First-principles data

| Compound | Space group | Functional | Result |
|---|---|---|---|
| Cd₅S₄Se | Imm2 | Stillinger-Weber (force field) | cell volume V 507.7 Å³; number of formula units Z 2 |
| CdSnTe₂ | R3̄m | MACE-MPA-0 (machine-learned potential) | unit cell volume (hexagonal axes) 368.6 Å³; number of formula units Z 3; volume per atom 30.72 Å³ |
| La8RuGe2 | C2/m | r2SCAN meta-GGA | cell volume V (22 atoms) 690.6 Å³ |
| SrHfPd₂ | P4/mmm | MACE-MPA-0 (machine-learned potential) | cell volume V 88.14 Å³; number of atoms in the cell 4 |
| NbSe₂IBr | Cm | r2SCAN+rVV10 | volume of the unit cell 562.6 Å³; number of formula units Z 4 |
| Cd₃ZnTe₄ | Cm | PET-OMAD-S (machine-learned potential) | volume of the unit cell 521.9 Å³; number of atoms in the cell 16 |
| Ca₁₆CuSi₇O₃₂ | P1 | r2SCAN meta-GGA | volume of the unit cell 692.2 Å³; number of formula units Z 1 |
| GeNbO | P-421m | r2SCAN meta-GGA | unit cell volume (Z = 24) 1030 Å³; volume per atom 14.30 Å³ |
| SbB₂O₃F₃ | P1̄ | r2SCAN+rVV10 | volume of the unit cell (18 atoms) 215.8 Å³ |
| ferroelectric NaNO₂ | - | r2SCAN meta-GGA | unit cell volume (Z = 2) 103.7 Å³ |
| TiMoSi2 | C2/m | PET-MAD-S 1.6 (machine-learned potential) | conventional cell volume 115.8 Å³; number of formula units Z 2 |
| Cs₂TeOF₄ | Cmcm | r2SCAN meta-GGA | volume of the unit cell (Z = 4) 700.5 Å³ |
| Sr₂ZrMoO₆ | P4/mmm | MACE-MPA-0 (machine-learned potential) | cell volume V (Z = 1) 141.9 Å³; volume per atom 14.19 Å³ |
| Mg₃VNi₄ | R3̄m | r2SCAN meta-GGA | cell volume (hexagonal axes, 24 atoms) 315.6 Å³ |
| SnC | P6₃mc | DFT (PBE) | unit-cell volume (8 atoms) 131.4 Å³ |
| CoSe | P63/mmc | DFT-LDA | unit cell volume 54.91 Å³; number of formula units Z 2 |